Computed values

At the vdW-DF-C09 level, Pb2TiHfO6 in P4mm shows a cell volume of 132.4 Å³ and a number of formula units Z of 1.
At the MS-B86bl level, CuMgAgSe2 in P2/c shows a cell volume V (10 atoms) of 228.5 Å³.